Calculated properties

According to GGA-PBE, MgTe (Fm-3m, #225) has a bulk modulus of 46 GPa.

At the GGA-PBE level, Mo₃Al (Immm, #71) (remark: doubtful: it includes the strain energy of another functional's geometry) shows an E_form of -0.10 eV/atom.

At the GGA-PBE level, vacancy-ordered double perovskite K₂TeI₆ (P2₁/c, #14) shows a magnetic moment per atom of 0.00 μB/atom.

At the r²SCAN level, Y₂CuO₂ (I4/mmm, #139) shows a minimum principal-axis plasma energy ħω_p,min of 0.60 eV, a solar absorptivity of a planar surface of 56 %, a light transmittance τ_v of a layer of thickness 200 nm under daylight illumination of 3 % and a ratio of the second-largest to the largest principal plasma energy of 1.